DFT results

| Compound | Space group | Theory | Result |
|---|---|---|---|
| ScCuAg | I4mm | LDA | unit cell volume 94.48 Å³; number of formula units Z 2 |
| ordered InSe$_{0.75}$S$_{0.25}$ | Pmn2$_{1}$ | r2SCAN+rVV10 | volume of the conventional unit cell (16 atoms) 511.5 Å³ |
| CsB2F7 | C2 | PBE | cell volume 404.8 Å³; number of atoms in the cell 20; volume per atom 20.24 Å³ |
| Cs2KYF6 | Fm-3m | SevenNet-0 (machine-learned potential) | volume of the unit cell 888.7 Å³; number of atoms in the cell 40 |
| ordered CuGaW$_{1.5}$Mo$_{0.5}$O$_{8}$ | P1 | HSEsol | cell volume (24 atoms) 254.2 Å³ |
| cesium magnesium bromide | P6$_{3}$/mmc | SevenNet-0 (machine-learned potential) | unit-cell volume 345.5 Å³; number of formula units Z 2 |
| Ba8RhAu2 | C2/m | r2SCAN+rVV10 | unit-cell volume 1085 Å³; number of formula units Z 2 |
| CaTlTeI | R3m | r2SCAN+rVV10 | conventional cell volume (hexagonal axes, 12 atoms) 446.1 Å³ |
| Ba3SrF8 | Pm-3m | PBEsol | cell volume V 220.6 Å³; number of formula units Z 1; volume per atom 18.38 Å³ |
| w-boron nitride | P6$_{3}$mc | optB88-vdW | volume of the unit cell 24.23 Å³; number of atoms in the cell 4 |
| MgAuGa$_{2}$ | P-3m1 | r2SCAN | unit-cell volume 153.4 Å³; number of formula units Z 2; volume per atom 19.18 Å³ |
| vanadyl hydroxide | Ima2 | r2SCAN+rVV10 | volume of the unit cell 199.0 Å³; number of atoms in the cell 24; volume per atom 8.290 Å³ |
| Pt3Al | P-6m2 | HSE06 | unit cell volume (4 atoms) 59.52 Å³; volume per atom 14.88 Å³ |
| In$_{9}$SnTe$_{6}$ | I4/m | r2SCAN+rVV10 | cell volume V (Z = 2) 959.0 Å³ |
| La3Te4 | I-43d | r2SCAN | unit-cell volume (Z = 4) 917.6 Å³ |
| Ti$_{2}$SnO$_{6}$ | P-31m | rigid-ion Morse (force field) | conventional cell volume (9 atoms) 98.43 Å³; volume per atom 10.94 Å³ |
| CsInI2 | R-3m | mBEEF | cell volume (hexagonal axes, 12 atoms) 634.2 Å³ |
| CaLaNS | R3m | r2SCAN | unit cell volume (hexagonal axes, Z = 3) 249.1 Å³ |
| Sn$_{3}$Se$_{4}$Te$_{2}$ | P-3m1 | PBE+D3(BJ) | unit cell volume (9 atoms) 242.9 Å³ |
| RuW3C2N2 | P3m1 | r2SCAN | cell volume (Z = 1) 83.12 Å³; volume per atom 10.39 Å³ |
| KHIBr | Pm | r2SCAN+rVV10 | unit cell volume 146.2 Å³; number of formula units Z 1; volume per atom 36.56 Å³ |
| Mg$_{5}$CBi$_{2}$ | Cmcm | r2SCAN+rVV10 | volume of the unit cell (Z = 4) 667.5 Å³; volume per atom 20.86 Å³ |
| CaCu$_{4}$P$_{2}$ | P4$_{2}$/mnm | PET-OMAD-S (machine-learned potential) | unit cell volume 193.7 Å³; number of formula units Z 2 |
| copper dialuminide | P2$_{1}$/m | HSE06 | unit-cell volume 87.69 Å³; number of atoms in the cell 6 |
| L10 PtFe | - | MEAM (force field) | unit-cell volume 26.67 Å³; number of atoms in the cell 2 |
| Rb$_{3}$Ge$_{2}$I$_{2}$Br$_{5}$ | Fmm2 | r2SCAN+rVV10 | unit-cell volume (Z = 4) 1738 Å³ |
| Ag2BrCl3 | R-3m | r2SCAN | volume of the unit cell (hexagonal axes) 454.1 Å³; number of atoms in the cell 18; volume per atom 25.23 Å³ |
| ZnFe3O6 | R3 | r2SCAN+U | volume of the conventional unit cell (hexagonal axes, 60 atoms) 602.4 Å³; volume per atom 10.04 Å³ |
| YScCu2 | Fm-3m | PBEsol | cell volume (16 atoms) 293.8 Å³; volume per atom 18.36 Å³ |
| ordered TiWS$_{0.5}$Se$_{3.5}$ | P3m1 | r2SCAN+D3(BJ) | unit-cell volume 250.6 Å³; number of atoms in the cell 12; volume per atom 20.88 Å³ |
| HfZrWN3 | P3m1 | PBE | unit-cell volume (Z = 1) 67.67 Å³ |
| Pt$_{2}$AuZn$_{3}$ | P4/mmm | MS0 | volume of the conventional unit cell (Z = 1) 85.39 Å³ |